r2SCAN gives Y5NiZn4 (space group P4/mmm) a ΔEf of -0.37 eV per atom.
LDA predicts that a freestanding sheet of TiSnSSe3 (remark: doubtful: it includes the strain energy of another functional's geometry) has a ΔEf of -0.66 eV per atom.
r2SCAN+rVV10 gives RbNa2TaSe4 (space group I-42m, No. 121) a ΔEf of -1.20 eV per atom.
r2SCAN gives Sr2Ag2SeTeF2 (space group P4mm, No. 99) a ΔEf of -2.21 eV per atom.
r2SCAN gives Sc2GaSn3 (space group I4_1/amd, No. 141) a ΔEf of -0.48 eV per atom.
r2SCAN+U+rVV10 predicts that PbFe(TeO3)2 (space group C2/c, No. 15) has a ΔEf of -1.24 eV per atom.
r2SCAN+rVV10 predicts that Ir2AsO5 (space group C2/m, No. 12) has a ΔEf of -0.92 eV per atom.
Experimentally, CuAl2 (I4/mcm) has a formation enthalpy of -40.2 kJ/mol, or -0.139 eV/atom (θ). r2SCAN predicts that theta-copper dialuminide (space group I4/mcm, No. 140) has a ΔEf of -0.16 eV per atom.
r2SCAN gives KGaH2 (space group Pnma, No. 62) a ΔEf of -0.31 eV per atom.
PBEsol gives PuRu3B2 (space group P6/mmm) a ΔEf of -0.47 eV per atom.
In experiments on MgCO3 (R-3c), the formation enthalpy is -1095.8 kJ/mol (298 K). RPA gives magnesite (MgCO3) (space group R-3c) (on the r2SCAN structure) a ΔEf of -2.24 eV per atom.
r2SCAN predicts that LiYbW2O8 (space group P2/c, No. 13) has a ΔEf of -2.65 eV per atom.
r2SCAN+rVV10 predicts that Ac2SbTe (space group P4/mmm, No. 123) has a ΔEf of -1.68 eV per atom.
r2SCAN+U gives LiTlNpBr5 (space group C2/c, No. 15) a ΔEf of -1.64 eV per atom.
MACE-MPA-0+D3(BJ) (machine-learned potential) predicts that InGa3Sb3As (space group Pm, No. 6) has a ΔEf of -0.14 eV per atom.
r2SCAN predicts that CaMg6Ag6 (space group Immm, No. 71) has a ΔEf of -0.17 eV per atom.